We ran r2SCAN shifted to the HSE06 gap + SOC on tetragonal Pb<sub>5</sub>Ga<sub>3</sub>F<sub>19</sub> [#108] and found that its RI (long-wavelength limit) is 1.70, its high-frequency dielectric constant ε<sub>∞</sub> is 2.89, its 589 nm refractive index is 1.72, its Δn(λ → ∞) is 0.022, its optical anisotropy Δn (589 nm) is 0.024 and its Abbe value is 41.
When cubic Tl<sub>3</sub>VS<sub>4</sub> (thallium vanadium sulfide) [#217] is calculated with r2SCAN+rVV10 shifted to the HSE06 gap, the RI (long-wavelength limit) is 2.77, the high-frequency dielectric constant ε<sub>∞</sub> is 7.69, the 589 nm refractive index is 3.11, the direct absorption edge (α = 1 μm⁻¹) is 2.73 eV, the calculated energy difference ΔE (absorption onset minus band gap) is 0.00 eV and the direct absorption edge (α = 10 μm⁻¹) is 2.88 eV.
We ran r2SCAN+rVV10 shifted to the HSE06 gap on trigonal WSeS (tungsten sulfoselenide) [#164] and found that its RI (long-wavelength limit) is 3.38, its high-frequency dielectric constant ε<sub>∞</sub> is 11.4, its 589 nm refractive index is 4.20, its Δn(λ → ∞) is 0.684, its optical anisotropy Δn (589 nm) is 1.523 and its direct absorption edge (α = 1 μm⁻¹) is 2.11 eV.
We ran r2SCAN+rVV10 shifted to the HSE06 gap on monoclinic C<sub>10</sub>H<sub>8</sub>Br<sub>2</sub>CdCl<sub>2</sub>N<sub>2</sub> [#14] and found that its RI (long-wavelength limit) is 1.84, its high-frequency dielectric constant ε<sub>∞</sub> is 3.38, its 589 nm refractive index is 1.88, its Δn(λ → ∞) is 0.327, its optical anisotropy Δn (589 nm) is 0.363 and its Abbe value is 26.
We ran r2SCAN+rVV10 shifted to the HSE06 gap on K2ThI6 [P-31m] and found that its RI (long-wavelength limit) is 1.87, its high-frequency dielectric constant ε<sub>∞</sub> is 3.50, its 589 nm refractive index is 1.93, its Δn(λ → ∞) is 0.007, its optical anisotropy Δn (589 nm) is 0.012 and its Abbe value is 19.
When LaGdO3 [Pnma] is calculated with r2SCAN shifted to the HSE06 gap, the RI (long-wavelength limit) is 2.00, the high-frequency dielectric constant ε<sub>∞</sub> is 4.00, the 589 nm refractive index is 2.04, the Δn(λ → ∞) is 0.054, the optical anisotropy Δn (589 nm) is 0.057 and the Abbe value is 42.
We ran r2SCAN+rVV10 shifted to the HSE06 gap on monoclinic C<sub>6</sub>N<sub>4</sub>S<sub>2</sub>Cl<sub>2</sub> [#14] and found that its RI (long-wavelength limit) is 2.22, its high-frequency dielectric constant ε<sub>∞</sub> is 4.93, its 589 nm refractive index is 1.90, its Δn(λ → ∞) is 0.602, its optical anisotropy Δn (589 nm) is 0.430 and its direct absorption edge (α = 1 μm⁻¹) is 1.79 eV.
When monoclinic C<sub>7</sub>H<sub>7</sub>ClO<sub>2</sub>S [#14] is calculated with r2SCAN+rVV10 shifted to the HSE06 gap, the RI (long-wavelength limit) is 1.75, the high-frequency dielectric constant ε<sub>∞</sub> is 3.08, the 589 nm refractive index is 1.79, the Δn(λ → ∞) is 0.238, the optical anisotropy Δn (589 nm) is 0.266 and the Abbe value is 29.
When CsBiSe2 [R-3m] is calculated with r2SCAN+rVV10 shifted to the HSE06 gap, the RI (long-wavelength limit) is 2.93, the high-frequency dielectric constant ε<sub>∞</sub> is 8.56, the 589 nm refractive index is 3.47, the Δn(λ → ∞) is 0.255, the optical anisotropy Δn (589 nm) is 0.481 and the direct absorption edge (α = 1 μm⁻¹) is 2.26 eV.
We ran r2SCAN shifted to the HSE06 gap on CuMgGe2O6 [C2/c] and found that its RI (long-wavelength limit) is 1.79, its high-frequency dielectric constant ε<sub>∞</sub> is 3.20, its 589 nm refractive index is 1.82, its Δn(λ → ∞) is 0.062, its optical anisotropy Δn (589 nm) is 0.069 and its Abbe value is 39.
When monoclinic C<sub>11</sub>H<sub>15</sub>Cl<sub>6</sub>NO<sub>3</sub> [#4] is calculated with r2SCAN+rVV10 shifted to the HSE06 gap, the RI (long-wavelength limit) is 1.66, the high-frequency dielectric constant ε<sub>∞</sub> is 2.74, the 589 nm refractive index is 1.67, the Δn(λ → ∞) is 0.053, the optical anisotropy Δn (589 nm) is 0.056 and the Abbe value is 54.
When tetragonal SrVH<sub>2</sub>O [#140] is calculated with r2SCAN shifted to the HSE06 gap, the RI (long-wavelength limit) is 2.17, the high-frequency dielectric constant ε<sub>∞</sub> is 4.72, the 589 nm refractive index is 2.28, the Δn(λ → ∞) is 0.069, the optical anisotropy Δn (589 nm) is 0.096 and the Abbe value is 13.
When triclinic CdSb<sub>6</sub>S<sub>8</sub>I<sub>4</sub> [#2] is calculated with r2SCAN+rVV10 shifted to the HSE06 gap, the RI (long-wavelength limit) is 2.93, the high-frequency dielectric constant ε<sub>∞</sub> is 8.58, the 589 nm refractive index is 3.34, the Δn(λ → ∞) is 0.419, the optical anisotropy Δn (589 nm) is 0.627 and the direct absorption edge (α = 1 μm⁻¹) is 2.46 eV.
We ran r2SCAN+U shifted to the HSE06 gap on monoclinic K<sub>2</sub>TlUCl<sub>6</sub> [#12] and found that its RI (long-wavelength limit) is 1.70, its high-frequency dielectric constant ε<sub>∞</sub> is 2.90, its 589 nm refractive index is 1.75, its Δn(λ → ∞) is 0.016, its optical anisotropy Δn (589 nm) is 0.020 and its Abbe value is 16.
When Na3Li2SbO5 [C2/m] is calculated with r2SCAN shifted to the HSE06 gap, the RI (long-wavelength limit) is 1.69, the high-frequency dielectric constant ε<sub>∞</sub> is 2.87, the 589 nm refractive index is 1.72, the Δn(λ → ∞) is 0.007, the optical anisotropy Δn (589 nm) is 0.010 and the Abbe value is 32.
When rhombohedral CsSb(PO<sub>4</sub>)<sub>2</sub> [#148] is calculated with r2SCAN shifted to the HSE06 gap, the RI (long-wavelength limit) is 1.62, the high-frequency dielectric constant ε<sub>∞</sub> is 2.63, the 589 nm refractive index is 1.64, the Δn(λ → ∞) is 0.039, the optical anisotropy Δn (589 nm) is 0.045 and the Abbe value is 55.
We ran r2SCAN+rVV10 shifted to the HSE06 gap on monoclinic CsCd<sub>3</sub>Br<sub>7</sub> [#12] and found that its RI (long-wavelength limit) is 1.98, its high-frequency dielectric constant ε<sub>∞</sub> is 3.94, its 589 nm refractive index is 2.05, its Δn(λ → ∞) is 0.102, its optical anisotropy Δn (589 nm) is 0.124 and its Abbe value is 19.
When orthorhombic NiTa<sub>2</sub>O<sub>6</sub> (nickel tantalate) [#60] is calculated with r2SCAN+U shifted to the HSE06 gap, the RI (long-wavelength limit) is 2.15, the high-frequency dielectric constant ε<sub>∞</sub> is 4.62, the 589 nm refractive index is 2.20, the Δn(λ → ∞) is 0.064, the optical anisotropy Δn (589 nm) is 0.068 and the Abbe value is 32.
When KTP-type potassium germanyl phosphate is calculated with r2SCAN shifted to the HSE06 gap, the RI (long-wavelength limit) is 1.65, the high-frequency dielectric constant ε<sub>∞</sub> is 2.73, the 589 nm refractive index is 1.67, the Δn(λ → ∞) is 0.004, the optical anisotropy Δn (589 nm) is 0.005 and the Abbe value is 69. Experimentally, it has a refractive index of 1.6585 (at 589 nm, least principal value).
When C6H5NO7PbS [P-1] is calculated with r2SCAN+rVV10 shifted to the HSE06 gap, the RI (long-wavelength limit) is 1.95, the high-frequency dielectric constant ε<sub>∞</sub> is 3.79, the 589 nm refractive index is 2.08, the Δn(λ → ∞) is 0.591, the optical anisotropy Δn (589 nm) is 0.850 and the direct absorption edge (α = 1 μm⁻¹) is 2.99 eV.
We ran r2SCAN+rVV10 shifted to the HSE06 gap on FrNaS [P4/nmm] and found that its RI (long-wavelength limit) is 1.99, its high-frequency dielectric constant ε<sub>∞</sub> is 3.98, its 589 nm refractive index is 2.08, its Δn(λ → ∞) is 0.009, its optical anisotropy Δn (589 nm) is 0.007 and its Abbe value is 14.
We ran r2SCAN+rVV10 shifted to the HSE06 gap on triclinic C<sub>12</sub>H<sub>9</sub>Br<sub>3</sub>N<sub>2</sub>Zn [#2] and found that its RI (long-wavelength limit) is 1.94, its high-frequency dielectric constant ε<sub>∞</sub> is 3.78, its 589 nm refractive index is 2.10, its Δn(λ → ∞) is 0.577, its optical anisotropy Δn (589 nm) is 0.825 and its direct absorption edge (α = 1 μm⁻¹) is 2.83 eV.
When cubic GdRhTe [#216] is calculated with r2SCAN shifted to the HSE06 gap, the RI (long-wavelength limit) is 3.72, the high-frequency dielectric constant ε<sub>∞</sub> is 13.8, the 589 nm refractive index is 4.20, the direct absorption edge (α = 1 μm⁻¹) is 1.11 eV, the calculated energy difference ΔE (absorption onset minus band gap) is 0.32 eV and the direct absorption edge (α = 10 μm⁻¹) is 1.65 eV.
We ran r2SCAN+U shifted to the HSE06 gap on orthorhombic ZnFeO(BO<sub>3</sub>) [#26] and found that its RI (long-wavelength limit) is 1.99, its high-frequency dielectric constant ε<sub>∞</sub> is 3.97, its 589 nm refractive index is 2.06, its Δn(λ → ∞) is 0.085, its optical anisotropy Δn (589 nm) is 0.106 and its Abbe value is 16.